Calculated properties

1. Al6InP7 in No. 44: PBEsol orientationally averaged effective hole mass (harmonic average) 0.440 m₀, Hill-averaged shear modulus GH 43.46 GPa, modulus of elasticity (Hill average) 111.2 GPa, Voigt-Reuss-Hill Poisson ratio ν_VRH 0.279, empirically predicted hardness HV 6.563 GPa
2. zinc(II) selenide in No. 160: r²SCAN + spin-orbit coupling intrinsic Seebeck coefficient at 900 K with DOS scattering -994 μV K⁻¹
3. Hg5Te4S(10-11) slab in No. 160, outermost layer a half-occupied layer of Hg, subsurface Te, Hg and S: r²SCAN+rVV10 E_vac − EF 4.2 eV
4. barium cobalt arsenate in No. 148, neutral Ba vacancy, Ba-rich regime: r²SCAN+U net moment change 2 μB
5. Pb3Zn3WO14P2 in No. 150: r2SCAN phonon frequency ω of the mode with the highest Raman intensity 808 1/cm, area percentage of the strongest Raman peak 20, absolute Raman scattering efficiency of the strongest line 120 ×10⁻⁹ per cm per sr, Raman scattering efficiency integrated over the whole spectrum 610 ×10⁻⁹ per cm per sr, average high-frequency dielectric constant ε∞ 4.02
6. trilithium tantalate in No. 121, in the Li3VO4 lattice: r2SCAN frequency of the lowest Γ-point optical mode (negative values denote imaginary frequencies) 253.9 1/cm, ε∞ (isotropic average) 3.058, mean long-wavelength refractive index 1.749, birefringence (ne − no) -0.013
7. C8H2CdCl2O4 in No. 14: r²SCAN+rVV10 shifted to the HSE06 gap static index of refraction (electronic only) 1.86, optical permittivity ε_opt 3.47, RI at 589 nm 1.92, birefringence in the long-wavelength limit 0.414, birefringence value (Δn) at λ = 589 nm 0.475, Vd 18
8. C17H17N3O4 in No. 1: r²SCAN+rVV10 dNN(H–N) 1.02 Å, dNN(H–O) 1.04 Å, dNN(C–H) 1.08 Å, dNN(C–O) 1.23 Å, shortest N–N bond length 1.32 Å, dNN(C–N) 1.35 Å
9. BiRhY in No. 189: r2SCAN (remark: metallic, and in good metals electrons carry most of the heat) K/μ 2.37, longitudinal acoustic velocity 4.06 km/s, transverse speed of sound 2.11 km/s, mean sound velocity vm 2.36 km/s, Debye temperature θD 250 K, κph,min 0.58 W m⁻¹ K⁻¹
10. cobalt hydroxyfluoride in No. 160: r²SCAN+U+rVV10 electric field gradient Vzz at Co 10.5 ×10²¹ V/m², cobalt electric field gradient (EFG) asymmetry parameter 0.00, absolute value of the nuclear quadrupole coupling constant of cobalt 106 MHz, frequency of the uppermost Co NQR line 22.8 MHz, electric field gradient Vzz at O 9.66 ×10²¹ V/m², oxygen electric field gradient (EFG) asymmetry parameter 0.00
11. La2CdIn5 in I4/mmm: r2SCAN volume 27 Å³/atom
12. ScBa2O3F in No. 107, F vacancy: DD-RSH-CAM trap level Et − Ev (0/+) 4.10 eV, trap depth Ec − Et (0/+) 2.41 eV, trap level Et − Ev (−/0) 5.43 eV, trap depth Ec − Et (−/0) 1.07 eV
13. Ga4Cu4Sc3 in No. 71: r2SCAN 400–700 nm absorption cross section per volume of a sphere in water in the small-particle limit 20 μm²/μm³, 700–1350 nm absorption cross section per volume of a sphere in water in the small-particle limit 6.4 μm²/μm³
14. SnPtYb in No. 189: r2SCAN DOS at the Fermi level (SOC included) 1.98 per eV per atom
15. In2PtPd5 in No. 55: r2SCAN Pd 4d projected DOS at the Fermi level (states/eV per Pd atom) 0.73, Pt 5d projected DOS at the Fermi level (states/eV per Pt atom) 1.02, In 5s projected DOS at the Fermi level (states/eV per In atom) 0.19, In 5p projected DOS at the Fermi level (states/eV per In atom) 0.15
16. Zr2HfN4 in No. 227: r2SCAN magnetic moment 0.0 Bohr magnetons per atom